First-principles data

Ga3Pt2RuSc3 (P-62m, no. 189) by PBEsol with spin–orbit coupling → high-energy cut-off of the phonon spectrum 35 meV
Ti2Ba3O6 (I4/mmm, no. 139) by r2SCAN → high-energy cut-off of the phonon spectrum 77 meV
Ba2ZrNbO6 (Fm-3m) by r2SCAN → high-energy cut-off of the phonon spectrum 93 meV
Zn3Zr3C (Fd-3m, no. 227) by r2SCAN → high-energy cut-off of the phonon spectrum 70 meV
Sc3Si5 (P-62m, no. 189) by r2SCAN → high-energy cut-off of the phonon spectrum 53 meV
Ta2AlC MAX phase (P63/mmc) by r2SCAN → high-energy cut-off of the phonon spectrum 86 meV